DFT results

Task: estimate the r2SCAN meta-GGA result for a (010)-oriented orthorhombic rubidium auride surface [No. 63].
Answer: surface energy 0.1 J/m^2

Q: What does HSE06 hybrid DFT give for trigonal KLiReBr6 [No. 163]?
A: The computed energy band gap is 2.9 eV.

Task: estimate the PET-MAD-S 1.6 (machine-learned potential) result for rhombohedral Mg3Hg4Se2Te5 [No. 160] (at 6 gigapascals).
Answer: average volume per atom 29 Å3/atom

Q: What does Buckingham (force field) give for anatase TiO2 [I41/amd] (+0.8% uniaxial strain along [001])?
A: The minimum optical phonon frequency ω_min at the Γ point (imaginary modes negative) is 224.2 cm^-1.

Task: estimate the r2SCAN meta-GGA result for monoclinic Ba2RhAg [No. 11].
Answer: optical absorption per unit volume of a small spherical particle in water between 400 and 700 nm 17 μm²/μm³ and optical absorption per unit volume of a small spherical particle in water between 700 and 1350 nm 5.9 μm²/μm³

Q: What does r2SCAN meta-GGA give for Mn2Ir9Zn [P4/mmm]?
A: The magnitude of e²qQ/h at the Zn site is 2.49 MHz and the highest-frequency Zn NQR line is 0.747 MHz.

Q: What does DFT-LDA give for VCr2 [Fd-3m]?
A: The average volume per atom is 12 Å3/atom.

Q: What does r²SCAN+rVV10 give for cubic ordered Hg0.25Cd0.75Te [No. 215]?
A: The dν/dP of the highest-wavenumber mode is 7.2 cm-1/GPa, the Grüneisen parameter of the highest-frequency mode is 2.00, the minimum of −∂ln ωi/∂ln V over modes with ωi ≥ 50 cm-1 is 1.4 and the B0 is 43 GPa.

Task: estimate the HSE06 hybrid DFT result for orthorhombic tellurium tetrafluoride [No. 19].
Answer: computed energy band gap 5.9 eV

Task: estimate the r2SCAN meta-GGA result for cubic TiVIrAl [No. 216].
Answer: magnon bandwidth W 216 meV

Task: estimate the DD-r²SCANH with spin-orbit coupling result for tetragonal LiGa4As3Te2 [No. 119].
Answer: computed energy band gap 1.4 eV

Q: What does r²SCAN+U give for Rb2TlNiF6 [R-3]?
A: The average Bader charge of Rb is 0.91 e, the average Bader charge of Tl is 1.38 e, the average Bader charge of Ni is 1.48 e and the average Bader charge of F is -0.78 e.

Task: estimate the r2SCAN meta-GGA result for tetragonal Zr3Ge2AsSeS2 [No. 115].
Answer: net magnetic moment μ 0.0 μB per atom

Task: estimate the r2SCAN meta-GGA result for a (110) film of TaNiAl2 (about 8 Å thick (on the ordered crystal's own axes)).
Answer: computed energy band gap 0.0 eV

Task: estimate the r²SCAN+U result for tetragonal KBaUO4 [No. 107].
Answer: U-site μ_spin magnitude (incl. SOC) 0.81 Bohr magnetons

Task: estimate the r²SCAN+U result for orthorhombic CaFeCmO4 [No. 36].
Answer: principal EFG component Vzz at the Ca site -2.87 ×10²¹ V/m², calcium electric field gradient (EFG) asymmetry parameter 0.92, magnitude of e²qQ/h at the Ca site 2.83 MHz, highest-frequency Ca NQR line 0.552 MHz, principal EFG component Vzz at the Fe site 4.75 ×10²¹ V/m² and iron electric field gradient (EFG) asymmetry parameter 0.47